First-principles data

IrSbTe (space group P2$_1$3), p-type carriers by HSE06+SOC => highest power factor over relaxation time (300 K) 32 ×10¹⁰ W/(m K² s), highest power factor over relaxation time (600 K) 72 ×10¹⁰ W/(m K² s), highest power factor over relaxation time (900 K) 92 ×10¹⁰ W/(m K² s)
SbO2 (space group Pnna), electrons by HSE06+SOC => highest power factor over relaxation time (300 K) 7.0 ×10¹⁰ W/(m K² s), highest power factor over relaxation time (600 K) 17 ×10¹⁰ W/(m K² s), highest power factor over relaxation time (900 K) 27 ×10¹⁰ W/(m K² s)
AlPO4 (space group P6222), holes by r2SCAN+SOC (remark: The holes are so heavy that they may hop rather than move in bands, which the calculation assumes) => highest power factor over relaxation time (300 K) 23 ×10¹⁰ W/(m K² s), highest power factor over relaxation time (600 K) 28 ×10¹⁰ W/(m K² s), highest power factor over relaxation time (900 K) 29 ×10¹⁰ W/(m K² s)
monoclinic C10H8AgN3O2 (space group No. 13), electrons as charge carriers by HSE06+SOC => highest power factor over relaxation time (300 K) 7.5 ×10¹⁰ W/(m K² s), highest power factor over relaxation time (600 K) 14 ×10¹⁰ W/(m K² s), highest power factor over relaxation time (900 K) 18 ×10¹⁰ W/(m K² s)
Sr(BF$_4$)$_2$ (space group P-3m1), p-type carriers by HSE06+SOC (remark: The holes are so heavy that they may hop rather than move in bands, which the calculation assumes) => highest power factor over relaxation time (300 K) 12 ×10¹⁰ W/(m K² s), highest power factor over relaxation time (600 K) 15 ×10¹⁰ W/(m K² s), highest power factor over relaxation time (900 K) 14 ×10¹⁰ W/(m K² s)
LuPdAs (space group P-62m), p-type carriers by HSE06+SOC => highest power factor over relaxation time (300 K) 4.4 ×10¹⁰ W/(m K² s), highest power factor over relaxation time (600 K) 11 ×10¹⁰ W/(m K² s), highest power factor over relaxation time (900 K) 16 ×10¹⁰ W/(m K² s)
ordered In$_{0.25}$Ga$_{0.75}$N (space group P3m1), p-type carriers by r2SCAN+SOC (remark: The undoped crystal's own electrons and holes change the coefficient by 10 μV/K or more up to 10¹⁸ per cm³ at 900 K, and the second set's often at heavier doping and lower temperature too. Those values hang on the gap, and on giving electrons and holes the same relaxation time. r2SCAN usually makes a gap too narrow. HSE06 gives these bands a gap of 1.85 eV) => highest power factor over relaxation time (300 K) 11 ×10¹⁰ W/(m K² s), highest power factor over relaxation time (600 K) 21 ×10¹⁰ W/(m K² s), highest power factor over relaxation time (900 K) 30 ×10¹⁰ W/(m K² s)
Ca$_4$SnSe$_5$ (space group C2/m), p-type carriers by r2SCAN+SOC => highest power factor over relaxation time (300 K) 7.9 ×10¹⁰ W/(m K² s), highest power factor over relaxation time (600 K) 15 ×10¹⁰ W/(m K² s), highest power factor over relaxation time (900 K) 17 ×10¹⁰ W/(m K² s)
C$_6$H$_4$BrCu$_2$N$_5$ (space group Cc), conduction electrons by HSE06+SOC (remark: The electrons are so heavy that they may hop rather than move in bands, which the calculation assumes) => highest power factor over relaxation time (300 K) 6.3 ×10¹⁰ W/(m K² s), highest power factor over relaxation time (600 K) 8.6 ×10¹⁰ W/(m K² s), highest power factor over relaxation time (900 K) 7.5 ×10¹⁰ W/(m K² s)
CuPt-ordered InGaAs2 (space group R3m), electrons by HSE06+SOC => highest power factor over relaxation time (300 K) 0.76 ×10¹⁰ W/(m K² s), highest power factor over relaxation time (600 K) 2.2 ×10¹⁰ W/(m K² s), highest power factor over relaxation time (900 K) 5.4 ×10¹⁰ W/(m K² s)
Zn$_2$ScSbO$_6$ (space group R3), p-type carriers by HSE06+SOC => highest power factor over relaxation time (300 K) 22 ×10¹⁰ W/(m K² s), highest power factor over relaxation time (600 K) 35 ×10¹⁰ W/(m K² s), highest power factor over relaxation time (900 K) 37 ×10¹⁰ W/(m K² s)
PON (space group Cc), conduction electrons by r2SCAN+SOC => highest power factor over relaxation time (with a coefficient of at least 100 microvolt per K, 600 K) 13 ×10¹⁰ W/(m K² s)
orthorhombic ZnAs, p-type carriers by r2SCAN+SOC (remark: The undoped crystal's own electrons and holes change the coefficient by 10 μV/K or more up to 10¹⁸ per cm³ at 600 K and up to 10¹⁹ at 900 K, and the second set's often at heavier doping and lower temperature too. Those values hang on the gap, and on giving electrons and holes the same relaxation time. r2SCAN usually makes a gap too narrow. HSE06 gives these bands a gap of 0.90 eV) => highest power factor over relaxation time (with a coefficient of at least 100 microvolt per K, 900 K) 25 ×10¹⁰ W/(m K² s)
AgCuHgSnS$_4$ (space group I-4), p-type carriers by r2SCAN+SOC (remark: The undoped crystal's own electrons and holes change the coefficient by 10 μV/K or more up to 10¹⁹ per cm³ at 300 K, up to 10²⁰ at 600 K and up to 10²⁰ at 900 K, and the second set's often at heavier doping and lower temperature too. Those values, of which some even have their sign reversed, hang on the gap, and on giving electrons and holes the same relaxation time. r2SCAN usually makes a gap too narrow. HSE06 gives these bands a gap of 0.72 eV) => highest power factor over relaxation time (300 K) 15 ×10¹⁰ W/(m K² s), highest power factor over relaxation time (600 K) 41 ×10¹⁰ W/(m K² s), highest power factor over relaxation time (900 K) 59 ×10¹⁰ W/(m K² s)
BiScO$_3$ (space group Pnma), conduction electrons by HSE06+SOC => highest power factor over relaxation time (300 K) 19 ×10¹⁰ W/(m K² s), highest power factor over relaxation time (600 K) 37 ×10¹⁰ W/(m K² s), highest power factor over relaxation time (900 K) 45 ×10¹⁰ W/(m K² s)
orthorhombic ZnSb (space group Pbca), conduction electrons by r2SCAN+SOC (remark: The undoped crystal's own electrons and holes change the coefficient by 10 μV/K or more up to 10¹⁹ per cm³ at 600 K and up to 10¹⁹ at 900 K, and the second set's often at heavier doping and lower temperature too. Those values hang on the gap, and on giving electrons and holes the same relaxation time. r2SCAN usually makes a gap too narrow. HSE06 gives these bands a gap of 0.57 eV) => highest power factor over relaxation time (with a coefficient of at least 100 microvolt per K, 300 K) 15 ×10¹⁰ W/(m K² s), highest power factor over relaxation time (with a coefficient of at least 100 microvolt per K, 600 K) 50 ×10¹⁰ W/(m K² s)
Sc$_2$Se$_3$ (space group Fddd), p-type carriers by r2SCAN+SOC (remark: The undoped crystal's own electrons and holes change the coefficient by 10 μV/K or more up to 10¹⁸ per cm³ at 900 K, and the second set's often at heavier doping and lower temperature too. Those values hang on the gap, and on giving electrons and holes the same relaxation time. r2SCAN usually makes a gap too narrow. HSE06 gives these bands a gap of 1.30 eV) => highest power factor over relaxation time (300 K) 4.9 ×10¹⁰ W/(m K² s), highest power factor over relaxation time (600 K) 13 ×10¹⁰ W/(m K² s), highest power factor over relaxation time (900 K) 22 ×10¹⁰ W/(m K² s)
cubic CsK$_2$Sb, p-type carriers by HSE06+SOC => highest power factor over relaxation time (300 K) 21 ×10¹⁰ W/(m K² s), highest power factor over relaxation time (600 K) 40 ×10¹⁰ W/(m K² s), highest power factor over relaxation time (900 K) 48 ×10¹⁰ W/(m K² s)
SrGaAlS$_4$ (space group P4/nbm), p-type carriers by HSE06+SOC => highest power factor over relaxation time (300 K) 21 ×10¹⁰ W/(m K² s), highest power factor over relaxation time (600 K) 38 ×10¹⁰ W/(m K² s), highest power factor over relaxation time (900 K) 51 ×10¹⁰ W/(m K² s)
TiO$_2$ (space group Pnma), p-type carriers by HSE06+SOC => highest power factor over relaxation time (300 K) 19 ×10¹⁰ W/(m K² s), highest power factor over relaxation time (600 K) 35 ×10¹⁰ W/(m K² s), highest power factor over relaxation time (900 K) 43 ×10¹⁰ W/(m K² s)
Sc$_2$HfS$_5$ (space group Cmcm), conduction electrons by r2SCAN+SOC => highest power factor over relaxation time (300 K) 9.5 ×10¹⁰ W/(m K² s), highest power factor over relaxation time (600 K) 25 ×10¹⁰ W/(m K² s), highest power factor over relaxation time (900 K) 36 ×10¹⁰ W/(m K² s)
ScPtP (space group Pnma), electrons by r2SCAN+SOC (remark: The undoped crystal's own electrons and holes change the coefficient by 10 μV/K or more up to 10²⁰ per cm³ at 300 K, up to 10²⁰ at 600 K and up to 10²¹ at 900 K, and the second set's often at heavier doping and lower temperature too. Those values hang on the overlap, and on giving electrons and holes the same relaxation time. r2SCAN can close a real gap. HSE06 gives these bands no gap) => highest power factor over relaxation time (300 K) 3.1 ×10¹⁰ W/(m K² s), highest power factor over relaxation time (600 K) 12 ×10¹⁰ W/(m K² s), highest power factor over relaxation time (900 K) 21 ×10¹⁰ W/(m K² s)
Hg(OH)F (space group P2$_1$2$_1$2$_1$), p-type carriers by HSE06+SOC => highest power factor over relaxation time (300 K) 13 ×10¹⁰ W/(m K² s), highest power factor over relaxation time (600 K) 30 ×10¹⁰ W/(m K² s), highest power factor over relaxation time (900 K) 37 ×10¹⁰ W/(m K² s)
Sr$_2$CaAsN (space group Imma), p-type carriers by r2SCAN+SOC (remark: The undoped crystal's own electrons and holes change the coefficient by 10 μV/K or more up to 10¹⁸ per cm³ at 900 K, and the second set's often at heavier doping and lower temperature too. Those values hang on the gap, and on giving electrons and holes the same relaxation time. r2SCAN usually makes a gap too narrow. HSE06 gives these bands a gap of 1.09 eV) => highest power factor over relaxation time (with a coefficient of at least 100 microvolt per K, 300 K) 3.1 ×10¹⁰ W/(m K² s)